Calculated properties

Compound  Space group  Functional  Result
Na1 Nb1 O2  #187  PBE  cell volume 186.6 Å³; number of formula units Z 4; volume per atom 11.66 Å³
O3 Sb2  #114  r2SCAN  volume of the conventional unit cell (Z = 4) 345.8 Å³
Be2 Cd1 Hg1 Se4  #156  PBE  conventional cell volume 186.4 Å³; number of formula units Z 1
Bi1 Br1 Te1  #156  r2SCAN+rVV10  volume of the conventional unit cell (3 atoms) 105.2 Å³